Computed values

Li4GeCO6 (C2) by r²SCAN+rVV10 → unit cell volume 230.3 Å³, number of formula units Z 2
BiTaO4 (Cmmm) by PBE → volume of the unit cell (12 atoms) 174.4 Å³
NiRhBi6 (Pmc2_1) by r²SCAN → cell volume V 444.5 Å³, number of atoms in the cell 16
rocksalt MgSe (Fm-3m) by r²SCAN → unit cell volume 163.9 Å³, number of formula units Z 4
Cs3AlGa2Bi3H3 (R3) by LDA → conventional cell volume (hexagonal axes, 36 atoms) 1003 Å³, volume per atom 27.85 Å³
CuCsClI (P4/mmm) by LDA+U → unit cell volume 145.6 Å³, number of atoms in the cell 4
Ti2V5W5Cd6 (Pmm2) by r²SCAN → unit cell volume 310.0 Å³, number of formula units Z 1, volume per atom 17.22 Å³
SrCl2 (Pnnm) by PBEsol → cell volume V (Z = 2) 195.0 Å³
InGaN2 (P3m1) by PET-OMAD-S (machine-learned potential) → unit cell volume 53.74 Å³, number of formula units Z 1
TeAsBr (C2/m) by HSE06+D3 → volume of the conventional unit cell (12 atoms) 345.5 Å³
KSbTe (Cmme) by r²SCAN+rVV10 → cell volume 443.8 Å³, number of formula units Z 4, volume per atom 36.98 Å³
FeAs2 (Pnnm) by PBE → unit cell volume 92.23 Å³, number of formula units Z 2, volume per atom 15.37 Å³